crystal, symmetry, case, functional, remark, result
amorphous CaMgSi₂O₆, -, Ti at the Mg position, HSE, this method missed its lab check; a learned potential made the glass; HSE06 spreads holes too much in silica; only 3 of 6 sites gave a value, spread (1σ) across sites of the vertical defect level above E_v for charge +1 to 0 0.16 eV
TlTiWO₅F, "Ima2, no. 46", -, r²SCAN, -, m_h* along a 1.9 m₀; hole mass along the b-axis 4.2 m₀; effective mass of holes in the c direction 15 m₀